DFT results

r2SCAN with HSE06 band edges run on Sr2CoTaO6 (Fm-3m), O_i center, defect formation energy minimized over growth conditions (remark: further charges may be stable) finished: defect formation energy with EF halfway between the VBM and CBM = 3.10 eV